First-principles data

r2SCAN+rVV10 run on amorphous As39Se42S19 (at.%) (remark: a learned potential made the glass) finished: harmonic specific heat at 500 K = 0.355 J g⁻¹ K⁻¹, harmonic specific heat at 600 K = 0.358 J g⁻¹ K⁻¹
HSE06 run on zinc-blende CdS in F-43m, Li on Cd's site finished: (1+/1-) transition level above the valence band = 0.46 eV, (1+/1-) transition level below the conduction band = 1.65 eV
r2SCAN run on amorphous O62.5Al25Si12.5, C atom occupying an O site, ⟨…⟩ over sites (remark: the same calculation in HSE06 failed its lab check; a learned potential made the glass) finished: (2+/1+) double donor level above the valence band = 1.64 eV, (1+/0) donor level above the valence band = 1.85 eV, (0/1-) acceptor level above the valence band = 2.19 eV, (1-/2-) double acceptor level above the valence band = 3.19 eV, (2+/0) transition level above the valence band = 1.75 eV, (1+/1-) transition level above the valence band = 2.02 eV
r2SCAN+rVV10 run on CuMgO2 in C2/m, No. 12 finished: largest local moment = 0.66 μB, saturation magnetization = 0.00 T, ferromagnetic stabilization energy relative to the lowest competing magnetic order = -8 meV per magnetic atom
HSE06 run on TlPuO in P4/nmm finished: calculated E_gap = 0.00 eV
r2SCAN run on Li2SrCl4 in I-42d, No. 122 finished: E_form = -2.37 eV/atom
r2SCAN run on KPbInMoO6 in R3, No. 146 finished: E_form = -1.89 eV/atom
HSE06 run on YZnAsO in P4/nmm, No. 129, As-on-O antisite defect finished: (3+/2+) triple donor level above the valence band = 0.07 eV, (3+/2+) triple donor level below the conduction band = 1.73 eV, (2+/1+) double donor level above the valence band = 0.18 eV, (2+/1+) double donor level below the conduction band = 1.62 eV, (1+/0) donor level above the valence band = 0.85 eV, (1+/0) donor level below the conduction band = 0.94 eV
r2SCAN+rVV10 shifted to the HSE06 gap run on Cs3RbNp2Se6 in C2/m, No. 12 finished: principal index of refraction at λ = 589 nm with vibration direction 8° from c = 2.32, refractive index at 589 nm for light polarized at 4° to b = 2.43, refractive index at 589 nm nearly parallel to a* = 2.78
HSE06 run on Cr5Cu in P4/mmm, No. 123 finished: calculated E_gap = 0.00 eV
r2SCAN+rVV10 with HSE06 band edges run on ordered CdTe0.2S0.8 in I-4m2, No. 119, S-on-Te antisite defect, in the growth regime where the defect forms most readily (remark: Its formation energy is below zero at every Fermi level, so either the crystal takes up this defect in bulk, or a competing phase that would limit it isn't listed) finished: formation energy in the +1 charge state with the Fermi level at the valence band maximum = 0.31 eV, formation energy in the 0 charge state with the Fermi level at the valence band maximum = -0.18 eV
r2SCAN run on UCoP2 in P4/nmm, No. 129 finished: σ_abs/V for a small spherical nanoparticle in water at λ = 400–700 nm = 14 μm²/μm³, σ_abs/V for a small spherical nanoparticle in water at λ = 700–1350 nm = 5.1 μm²/μm³
r2SCAN run on Sc3Fe2Ge3 in Cmcm, No. 63 finished: stiffness coefficient c11 = 165 GPa, stiffness coefficient c12 = 109 GPa, stiffness coefficient c13 = 56.7 GPa, stiffness coefficient c22 = 139 GPa, stiffness coefficient c23 = 41.1 GPa, stiffness coefficient c33 = 207 GPa
r2SCAN run on BaFeZnGa2 in P4/mmm finished: net magnetic moment μ = 0.00 μB/atom
r2SCAN run on BaSn2O3 in Imma, No. 74 finished: Ba 5p electron count per atom (filled states) = 5.9, band center ε_5p − E_VBM of occupied Ba states = -12.52 eV, Sn 5s electron count per atom (filled states) = 1.4, band center ε_5s − E_VBM of occupied Sn states = -5.26 eV, Sn 5p electron count per atom (filled states) = 1.4, band center ε_5p − E_VBM of occupied Sn states = -3.38 eV
r2SCAN run on CaZrP2 in R-3m, No. 166 finished: ε_1 at 633 nm = 3.2, imaginary permittivity ε″ at 633 nm = 15